compound, space group, functional, lowest optical phonon frequency at Γ (imaginary shown as negative) [cm^-1]
MgTe, P4_2/mnm, PBEsol, 12.54